DFT results

Formula & Space group & Theory & Result \\
\hline
VRh & Cmmm, #65 & r2SCAN meta-GGA & volume of the conventional unit cell (8 atoms) 107.0 Å³ \\
La$_2$ThIr$_3$Cd$_3$ & Amm2, #38 & DFT (PBEsol) & unit cell volume 397.8 Å³; number of formula units Z 2; volume per atom 22.10 Å³ \\
Ag$_2$SnSeS$_2$ & Cmc2$_1$, #36 & r2SCAN+rVV10 & volume of the conventional unit cell 602.9 Å³; number of atoms in the cell 24 \\
ordered YTe$_{0.5}$Se$_{0.5}$ & R$\bar{3}$m, #166 & DFT (PBEsol) & conventional cell volume (hexagonal axes, 12 atoms) 307.0 Å³ \\